First-principles data

Q: What does r2SCAN+U give for Cu$_{2}$CaLiCl$_{6}$ (P$\bar{1}$, #2)?
A: The magnetisation is 0.051 T.

Task: estimate the r2SCAN meta-GGA result for In$_{3}$ZnBa$_{6}$ (P2$_{1}$/m, #11).
Answer: magnetisation 0.016 T and spin polarisation at Fermi level 18 %

In experiments on Fe0.75Rh0.25 (alloy), the saturation moment per atom is 2.39 μB (0 K).
Q: What does r2SCAN meta-GGA give for RhFe$_{3}$ (Fm$\bar{3}$m, #225)?
A: The magnetisation is 2.22 T and the spin polarisation at Fermi level is -36 %.

Task: estimate the r2SCAN+U+rVV10 result for MnCs$_{3}$Cl$_{7}$ (P4/mbm, #127).
Answer: magnetisation 0.10 T

Q: What does r2SCAN meta-GGA give for CuPt$_{2}$Pd (R$\bar{3}$m, #166)?
A: The magnetisation is 0.14 T and the spin polarisation at Fermi level is -36 %.

Task: estimate the r2SCAN+rVV10 result for SnEuS$_{2}$ (P2$_{1}$/c, #14).
Answer: magnetisation 0.82 T

Q: What does r2SCAN meta-GGA give for Eu$_{2}$H$_{2}$ICl (P4mm, #99)?
A: The magnetisation is 1.23 T.

Task: estimate the r2SCAN meta-GGA result for MnS$_{2}$ (Pnnm, #58).
Answer: magnetisation 0.67 T and spin polarisation at Fermi level 93 %

Q: What does r2SCAN+rVV10 give for UTl$_{2}$KTe$_{4}$ (P2/m, #10)?
A: The magnetisation is 0.076 T and the spin polarisation at Fermi level is -8 %.

Q: What does r2SCAN meta-GGA give for PtGdP (P$\bar{6}$m2, #187)?
A: The magnetisation is 1.45 T and the spin polarisation at Fermi level is 16 %.

Q: What does r2SCAN+rVV10 give for TiNp$_{3}$Rb$_{3}$S$_{8}$ (R$\bar{3}$m, #166)?
A: The magnetisation is 0.001 T.

Task: estimate the r2SCAN meta-GGA result for Ga$_{2}$IrNi$_{9}$ (P4/mmm, #123).
Answer: magnetisation 0.44 T and spin polarisation at Fermi level -55 %

Q: What does r2SCAN meta-GGA give for Co$_{4}$TiMg (F$\bar{4}$3m, #216)?
A: The magnetisation is 0.79 T and the spin polarisation at Fermi level is -51 %.

Task: estimate the r2SCAN meta-GGA result for Al$_{2}$Os$_{2}$GdB (P4/mmm, #123).
Answer: magnetisation 0.87 T and spin polarisation at Fermi level 14 %

Q: What does r2SCAN meta-GGA give for PtRh$_{3}$Fe$_{4}$ (Pmma, #51)?
A: The magnetisation is 1.78 T and the spin polarisation at Fermi level is -75 %.

Task: estimate the r2SCAN meta-GGA result for In$_{2}$NbTi$_{3}$N$_{2}$ (P3m1, #156).
Answer: magnetisation 0.014 T and spin polarisation at Fermi level -1 %

Q: What does r2SCAN meta-GGA give for Ga$_{6}$V$_{6}$Sc (Immm, #71)?
A: The magnetisation is 0.072 T and the spin polarisation at Fermi level is -8 %.

Q: What does r2SCAN meta-GGA give for Zn$_{9}$Mn$_{4}$ (I$\bar{4}$3m, #217)?
A: The magnetisation is 0.44 T and the spin polarisation at Fermi level is 10 %.

Task: estimate the r2SCAN+rVV10 result for 4H-NbSe$_{2}$ (P$\bar{6}$m2, #187).
Answer: magnetisation 0.011 T and spin polarisation at Fermi level 4 %

Task: estimate the r2SCAN meta-GGA result for Zr$_{2}$CaF$_{11}$ (Ibam, #72).
Answer: magnetisation 0.055 T and spin polarisation at Fermi level -100 %

Q: What does r2SCAN meta-GGA give for Ba8Nb7O24 (P3m1)?
A: The magnetisation is 0.008 T and the spin polarisation at Fermi level is 16 %.

Q: What does r2SCAN meta-GGA give for Rh$_{6}$CrW (P4/mmm, #123)?
A: The magnetisation is 0.23 T and the spin polarisation at Fermi level is 37 %.

Task: estimate the r2SCAN meta-GGA result for Ag$_{3}$RhBa$_{6}$ (P2$_{1}$/c, #14).
Answer: magnetisation 0.012 T and spin polarisation at Fermi level -2 %

Task: estimate the r2SCAN meta-GGA result for Ba3Ce2UN6 (C2/m).
Answer: magnetisation 0.068 T and spin polarisation at Fermi level 40 %